Simulation summary

crystal, symmetry, method, remark, result
tetragonal SrYNiO4, I4mm, r²SCAN+U, -, imaginary part of the interband dielectric function at 3 eV 1.4; imaginary part of the interband dielectric function at 5 eV 0.70
amorphous Si54La40B6 oxynitride with 35% N, -, r²SCAN+rVV10, a learned potential made the glass, "constant-volume specific heat (harmonic approximation, 500 K) 0.551 J g⁻¹ K⁻¹; constant-volume specific heat (harmonic approximation, 600 K) 0.579 J g⁻¹ K⁻¹"
cubic CaRh3C, Pm-3m, r2SCAN meta-GGA, -, Rh–C nearest-neighbor distance 2.07 Å; Ca–Rh nearest-neighbor distance 2.92 Å
monoclinic ScV2O6, Cm, r²SCAN+U, -, Sc phonon band center 232 cm⁻¹; V phonon band center 381 cm⁻¹; O phonon band center 434 cm⁻¹